crystal; symmetry; method; remark; magnetic moment per formula unit [μB]
SrMg2Ga2; I4/mmm; DFT (PBEsol); -; 0.00
Ca4NiO5; R-3m; r²SCAN+U; -; 0.00
Li4SrAl; P6/mmm; DFT (r2SCAN); -; 0.00
ilmenite-type NiTiO3; -; r²SCAN+D3; in its own antiferromagnetic order; 0.00
TiVGaC; P-3m1; DFT (r2SCAN); -; 0.00
Sc2MnGeO6; R3; DFT (r2SCAN); other calculations of this phase find no net moment; 5.0
Ir2MnGe; I4/mmm; DFT (r2SCAN); -; 0.00
PbI2; Fm-3m; r²SCAN+rVV10; -; 0.00
BiCoO3; R-3; r²SCAN+rVV10; -; 0.00
HfTa2Fe3; P4/mmm; hybrid DFT (HSE06); -; 2.24
CaCdCr2O6; Pmc2_1; PBE+U; another spin order may be lower; 4.0
TlRhUSe3; Cmcm; r²SCAN+rVV10; -; 0.00
ThFe2GeC; P63/mmc; DFT (r2SCAN); -; 0.00
GeV2O5; Cmcm; DFT (r2SCAN); -; 0.00
RbCdICl2; P4/mbm; DFT (r2SCAN); -; 0.00
GdVO4; I41/a; DFT (PBEsol); other calculations of this phase find no net moment; 7.00
NiTa2O6; P321; r²SCAN+U; -; 0.00
GdCuSi; P6_3/mmc; DFT (r2SCAN); the magnetic order is undecided; 7.1
Ni4PbSn; I4/mmm; DFT (r2SCAN); the magnetic order is undecided; 0.39
Mn3N; P6_322; DFT (r2SCAN); -; 0.00
Mn8CN; Fm-3m; BEEF-vdW; another spin order may be lower; 20.8
AgGa; Pmmn; r²SCAN+rVV10; -; 0.00
YMn2GeSi; I4mm; rMS-RPBEl; other calculations of this phase find no net moment; 4.03
Sc4Sn2C; I4/mmm; DFT (r2SCAN); -; 0.00